Crystal, Space group, Theory, Remark, Result
Na2TeF6, "P-31m, #162", DFT (PBEsol), -, cell volume 132.2 Å³; number of atoms in the cell 9
MgZnSe2, P-6m2, DFT (PBEsol), -, cell volume 92.79 Å³; number of formula units Z 1; volume per atom 23.20 Å³
La2IrAg, "P21/m, #11", BEEF-vdW, -, cell volume (8 atoms) 221.6 Å³
Sn3TeSeS, "P21/m, #11", r²SCAN+rVV10, -, cell volume (12 atoms) 340.4 Å³
Pu2RuSi3, Fmmm, DFT (r2SCAN), -, cell volume 927.4 Å³; number of atoms in the cell 48; volume per atom 19.32 Å³
KVCl5, "Imm2, #44", r²SCAN+U+rVV10, -, cell volume 448.0 Å³; number of formula units Z 2; volume per atom 32.00 Å³
InBr, Cmcm, DFT (PBEsol), -, cell volume (8 atoms) 242.1 Å³; volume per atom 30.26 Å³
yttrium(III) chloride (YCl3), "C2/m, #12", r²SCAN+D4, -, cell volume (Z = 4) 492.5 Å³
Mg8Pt4Pd2ZnCu, "P2/m, #10", DFT (PBEsol), -, cell volume (16 atoms) 248.3 Å³
K3Co2TaN4, "P-1, #2", DFT (r2SCAN), -, cell volume 386.0 Å³; number of formula units Z 2; volume per atom 19.30 Å³
cupric chloride (CuCl2), "Pnma, #62", r²SCAN+rVV10, -, cell volume (Z = 4) 252.4 Å³
Ra7Rh2O11, I4/mmm, DFT (r2SCAN), -, cell volume 737.2 Å³; number of formula units Z 2
Pb5Se4Te, "I4/mmm, #139", PET-MAD-S 1.6 (machine-learned potential), -, cell volume 615.1 Å³; number of atoms in the cell 20; volume per atom 30.76 Å³
orthorhombic lanthanum scandate, "Pnma, #62", DFT (r2SCAN), -, cell volume 266.4 Å³; number of atoms in the cell 20; volume per atom 13.32 Å³
Cd4ZnBe3S8, "P-4, #81", r²SCAN+rVV10, -, cell volume 313.8 Å³; number of atoms in the cell 16; volume per atom 19.61 Å³
Nb3Ru3Ge2Si, "P31m, #157", DFT (PBEsol), -, cell volume (Z = 1) 134.1 Å³; volume per atom 14.90 Å³
FeVOF5, P31, PBE+U, -, cell volume 328.3 Å³; number of atoms in the cell 24; volume per atom 13.68 Å³
NaBO2, Cmc21, vdW-DF3-opt2, -, cell volume (16 atoms) 205.6 Å³
La3ThO5N, "Pm, #6", DFT (r2SCAN), -, cell volume 163.6 Å³; number of formula units Z 1
Sc6SbP2S3, C2/m, DFT (r2SCAN), -, cell volume 465.1 Å³; number of atoms in the cell 24; volume per atom 19.38 Å³
Ta2W2Co, "I4/mmm, #139", DFT (r2SCAN), not the ground state, cell volume 158.2 Å³; number of atoms in the cell 10; volume per atom 15.82 Å³
Hf2CSb, "P63/mmc, #194", MS1, -, cell volume 136.3 Å³; number of formula units Z 2; volume per atom 17.04 Å³
NiSi3P4, "I-42m, #121", DFT (r2SCAN), -, cell volume 276.8 Å³; number of atoms in the cell 16; volume per atom 17.30 Å³
Sr3Pt3Sn, "Cmcm, #63", DFT (r2SCAN), -, cell volume (28 atoms) 726.6 Å³; volume per atom 25.95 Å³
MnCo5Sb, "P4/mmm, #123", DFT (PBEsol), -, cell volume (Z = 1) 84.97 Å³
trivanadium tetrasulfide (V3S4), "C2/m, #12", DFT (PBEsol), not the ground state, cell volume (14 atoms) 205.2 Å³
SrCaF4, P4/mmm, SCAN+rVV10, -, cell volume 87.81 Å³; number of formula units Z 1
In3AlS6, R3, hybrid DFT (HSE06), -, cell volume (hexagonal axes) 622.9 Å³; number of formula units Z 3; volume per atom 20.76 Å³
Na4LiF5, I4/m, r²SCAN+rVV10, -, cell volume 224.0 Å³; number of formula units Z 2
WB4, Immm, hybrid DFT (HSE06), -, cell volume (10 atoms) 84.61 Å³
NdMoBO6, "P21/c, #14", DFT (r2SCAN), -, cell volume (Z = 4) 449.3 Å³; volume per atom 12.48 Å³
Ti2W2CN, "I-4m2, #119", PET-OMat-S (machine-learned potential), -, cell volume 152.7 Å³; number of atoms in the cell 12; volume per atom 12.73 Å³